Task: estimate the r²SCAN+D3(BJ) result for LuH2I (R-3m).
Answer: mass density 7.606 g/cc, ⟨dNN⟩ 2.362 Å, lattice constant a 3.751 Å, unit-cell edge length c 32.67 Å and average nearest-neighbor distance at the 7-coordinate I site 3.079 Å

Task: estimate the r²SCAN result for CaAg2In (Fm-3m, #225).
Answer: mass density 7.166 g/cc, ⟨dNN⟩ 3.033 Å, lattice constant a 7.004 Å and average nearest-neighbor distance at the 8-coordinate Ca site 3.033 Å